First-principles data

1. Zr4In [I4/m]: MACE-MPA-0 (machine-learned potential) unit cell volume (Z = 2) 224.6 Å³
2. cubic lead zirconium oxide: PBEsol (remark: doubtful) unit-cell volume 70.63 Å³, number of atoms in the cell 5
3. hexagonal In2Na [#194]: r2SCAN cell volume (Z = 2) 158.4 Å³
4. Ni2CuSn [Amm2]: SevenNet-0 (machine-learned potential) conventional cell volume 213.3 Å³, number of formula units Z 4, volume per atom 13.33 Å³
5. cubic InCu4Sc [#216]: MS2 unit-cell volume 338.7 Å³, number of atoms in the cell 24, volume per atom 14.11 Å³
6. tetragonal Ru2NbTi [#123]: PET-OMat-S (machine-learned potential) volume of the unit cell 61.27 Å³, number of atoms in the cell 4
7. monoclinic ordered Sb2Se1.5Te1.5 [#12]: SevenNet-0 (machine-learned potential) unit-cell volume 636.0 Å³, number of atoms in the cell 20
8. tetragonal LiInSe [#123]: PBEsol volume of the unit cell (3 atoms) 73.43 Å³
9. tetragonal BiAu2Ca2 [#127]: r²SCAN+rVV10 volume of the conventional unit cell (10 atoms) 245.6 Å³, volume per atom 24.56 Å³
10. orthorhombic TiCrO4 [#65]: r²SCANh unit cell volume (Z = 2) 119.2 Å³, volume per atom 9.930 Å³
11. monoclinic Ga2RhCoLa [#11]: r2SCAN volume of the unit cell 180.3 Å³, number of atoms in the cell 10, volume per atom 18.03 Å³
12. Cs3H(SH)2 [C2/m]: r2SCAN unit cell volume 442.2 Å³, number of formula units Z 2
13. hexagonal MoWS4 [#187]: MACE-MPA-0+D3(BJ) (machine-learned potential) unit cell volume 107.2 Å³, number of formula units Z 1, volume per atom 17.87 Å³
14. monoclinic sodium aurate [#12]: PBEsol unit cell volume (Z = 2) 107.5 Å³
15. D019 trinickel aluminide: LDA volume of the unit cell 84.51 Å³, number of formula units Z 2
16. orthorhombic FeSrN2 [#64]: PET-OMat-S (machine-learned potential) cell volume V (32 atoms) 456.1 Å³